Computed values

Q: What does r²SCAN shifted to the HSE06 gap + spin-orbit coupling give for TlPbF3 [R3c]?
A: The direct absorption onset at α = 1 μm⁻¹ is 4.60 eV, the computed E_onset − E_g is 0.18 eV, the direct absorption onset at α = 10 μm⁻¹ is 4.86 eV, the 589 nm absorption coefficient due to k-conserving transitions is 0.00 per μm and the η_max of an ideal 0.5 μm thick solar cell (direct transitions only) is 0.0 %.

Q: What does r²SCAN with HSE06 band edges give for N on Se's site in Y2Hf2O5Se2 [I4/mmm] (remark: further charges may be stable)?
A: The FWHM at 300 K of the luminescence from electron capture by a centre of charge 0 is 0.53 eV.

Q: What does r2SCAN meta-GGA give for orthorhombic SrPbO3 [Pnma]?
A: The valence-band separation E_v1 − E_v2 is 0.00 eV.

Q: What does r²SCAN+rVV10 with HSE06 band edges give for the point defect Co_V in α-vanadium(V) oxide (at the defect's most favorable μ limit) (remark: further charges may be stable)?
A: The E_form at the VBM (q = +4) is -2.52 eV, the E_form at the VBM (q = +3) is -1.86 eV, the E_form at the VBM (q = +2) is -0.53 eV, the E_form at the VBM (q = +1) is 1.34 eV, the E_form at the VBM (q = 0) is 2.79 eV and the E_form at the VBM (q = -1) is 4.87 eV.

Q: What does r2SCAN meta-GGA give for Hf2O7Sc2 [C2/m]?
A: The upper limit of the phonon spectrum is 999 cm^-1 and the highest LO phonon frequency at Γ is 999 cm^-1.

Task: estimate the r²SCAN+U result for Na2Ce(CO3)(PO4) [P21/m].
Answer: net magnetization 0.068 T

Task: estimate the r2SCAN meta-GGA result for HfMnNb2 [Immm].
Answer: computed energy gap 0.00 eV

Q: What does r²SCAN+rVV10 give for C14H13ClHgN4O3 [Cc]?
A: The principal component of the electric field gradient at the chlorine site is 23.5 ×10²¹ V/m², the Cl quadrupolar asymmetry parameter η_Q is 0.03, the Cl quadrupolar coupling magnitude is 46.4 MHz and the highest nuclear quadrupole resonance frequency of chlorine is 23.2 MHz.

Task: estimate the r²SCAN+rVV10 result for AgIBr4 [C2/c].
Answer: ionisation energy of the monolayer 6.80 eV, monolayer electron affinity χ 5.05 eV, monolayer thickness between outermost atomic centers 3.69 Å, bulk interlayer spacing 7.38 Å and shortest interlayer contact 3.79 Å

Task: estimate the HSE06 hybrid DFT result for interstitial Ti in ferroelectric LiNbO3 [R3c].
Answer: photoluminescence linewidth at 300 K for recombination of a valence-band hole with the defect in charge state +3 0.76 eV

Q: What does r2SCAN meta-GGA give for NiPt8Ru2 [C2/m]?
A: The C44 is 118 GPa, the C55 is 77.2 GPa, the C66 is 122 GPa, the C15 is -15.9 GPa, the C25 is 4.1 GPa and the C35 is 8.2 GPa.

Task: estimate the rVV10 result for ordered WTe0.25Se1.75 [Cm].
Answer: heat of formation -0.39 eV/atom

Q: What does r2SCAN meta-GGA give for IrRh2V [Ama2]?
A: The DOS at the Fermi level (SOC included) is 0.49 per eV per atom and the cohesive energy E_c including the spin-orbit interaction is 5.86 eV/atom.

Task: estimate the r2SCAN meta-GGA result for Au6BaSi [R-3m].
Answer: dip position in the reflection spectrum 720 nm and reflectance at the dip 53 %

Q: What does r2SCAN meta-GGA give for Ba2MgReN4 [P21/m]?
A: The upper limit of the phonon spectrum is 916 cm^-1, the average phonon frequency is 306 cm^-1, the Debye temp. (from avg. phonon frequency) is 588 K, the largest phonon band gap is 213 cm^-1, the zero-point energy is 57.0 meV/atom and the heat capacity per unit mass at constant volume and 298 K is 0.298 kJ/(kg K).

Task: estimate the HISS result for Zr2RuAl3 [R-3m].
Answer: lowest optical phonon frequency at Γ (imaginary shown as negative) 115.8 cm^-1

Task: estimate the r2SCAN meta-GGA result for AgCd2AlS4 [I-42m].
Answer: maximum polar LO phonon wavenumber 459 cm^-1

Q: What does r²SCAN+rVV10 shifted to the HSE06 gap give for Br6InNaTl2 [R-3]?
A: The direct absorption onset at α = 1 μm⁻¹ is 3.58 eV, the computed E_onset − E_g is 0.28 eV, the direct absorption onset at α = 10 μm⁻¹ is 4.20 eV, the 589 nm absorption coefficient due to k-conserving transitions is 0.00 per μm and the η_max of an ideal 0.5 μm thick solar cell (direct transitions only) is 0.9 %.

Q: What does r2SCAN meta-GGA give for CoP2RuSc [I-4m2]?
A: The intraband plasma frequency is 4.20 eV, the square root of the mean-square Fermi velocity is 4.75 ×10⁵ m/s, the resistivity–mean free path product (ρλ) is 13.9 ×10⁻¹⁶ Ω m², the minimum plasma frequency is 3.63 eV, the maximum plasma frequency is 5.14 eV and the ρ × λ (best axis) is 10.1 ×10⁻¹⁶ Ω m².

Task: estimate the DD-RSH-CAM with spin-orbit coupling result for ordered Ba0.5Sr1.5ScGaO5 [P-62c].
Answer: computed lowest direct band-to-band transition energy minus band gap in DD-RSH-CAM 0.06 eV

Q: What does HSE06 hybrid DFT give for zinc zirconate [R-3]?
A: The computed energy gap is 5.69 eV.

Task: estimate the r²SCAN+U result for NiO4Ta [P2/c].
Answer: V/N 10.4 A^3/atom

Q: What does r2SCAN meta-GGA give for Al2NbZn [P4/mmm] (remark: metallic, and in good metals electrons carry most of the heat)?
A: The bulk/shear modulus ratio is 1.54, the longitudinal sound velocity v_L is 6.62 km/s, the transverse acoustic velocity is 3.90 km/s, the average speed of sound is 4.33 km/s, the Debye temperature (Θ_D) is 519 K and the minimal lattice thermal conductivity (k_min) is 1.3 W/(m·K).

Q: What does r²SCAN+D3(BJ)-ATM+SOC give for V2Pd [P4/nmm]?
A: The V/N is 13.7 A^3/atom.